{"compound": "wurtzite ZnSe", "system": "bands: hse06, direction: fastest, kelvin: 300, field: 100, length: 50", "method": "ensemble Monte Carlo (on r2SCAN's valleys corrected by HSE06)", "mean velocity of electrons over their first 50 nm at 100 kV/cm [10⁷ cm/s]": 3.55, "electron mobility along the field by Monte Carlo [cm²/(V s)]": 900}